Calculated properties

With PBE, we obtain for B2 YZn (Pm-3m) a unit cell volume of 44.99 Å³, a number of atoms in the cell of 2 and a volume per atom of 22.49 Å³.

Calculations on LiZn2AlSe4 (lithium zinc aluminum selenide) (#82) with HSE06 yield a unit cell volume (Z = 2) of 367.5 Å³.

With PBE+U, we obtain for Gd3CoGe2 (Pnma) a unit cell volume of 556.8 Å³ and a number of formula units Z of 4.

With MACE-MPA-0 (machine-learned potential), we obtain for LaTiGe (lanthanum titanium germanide) (#129) a volume of the conventional unit cell (6 atoms) of 137.8 Å³ and a volume per atom of 22.97 Å³.

Calculations on intermetallic Pd3Rh4PtAg4 (#8) with HSE06 yield a unit cell volume (Z = 2) of 367.0 Å³.

Calculations on scheelite-type NaIO4 with PBE0 yield a cell volume V (Z = 4) of 345.4 Å³.

With r²SCAN, we obtain for Cu2In3Sn (P-4m2) a unit cell volume of 126.4 Å³ and a number of atoms in the cell of 6.

With PET-MAD-S 1.6 (machine-learned potential), we obtain for SrMgF4 (strontium magnesium fluoride) (#63) a unit cell volume (24 atoms) of 323.9 Å³.

With LDA, we obtain for HfSnS4 (hafnium tin sulfide) (#164) a unit cell volume of 127.7 Å³ and a number of formula units Z of 1.

With MACE-MPA-0 (machine-learned potential), we obtain for LaYO3 (lanthanum yttrium oxide) (#12) a unit-cell volume of 304.4 Å³ and a number of formula units Z of 4.

With r²SCAN, we obtain for FeCoGe2 (R-3m) a conventional cell volume (hexagonal axes) of 2577 Å³, a number of formula units Z of 42 and a volume per atom of 15.34 Å³.

With PBEsol+U, we obtain for BaNbBiO6 (barium niobium bismuth oxide) (#149) a unit cell volume (9 atoms) of 147.7 Å³ and a volume per atom of 16.41 Å³.

Calculations on Cd5Hg3Te8 (cadmium mercury telluride) (#8) with Stillinger-Weber (force field) yield a unit cell volume of 1084 Å³ and a number of formula units Z of 2.

Calculations on MoO2Cl2 (#26) with rVV10 yield a unit cell volume of 242.6 Å³ and a number of atoms in the cell of 10.

With r²SCAN, we obtain for K2TeI2Br2 (P42/mnm) a volume of the conventional unit cell (Z = 2) of 569.5 Å³.

Calculations on Ba2GaNbO6 (barium gallium niobium oxide) (#225) with PET-MAD-S 1.6 (machine-learned potential) yield a conventional cell volume of 525.6 Å³ and a number of atoms in the cell of 40.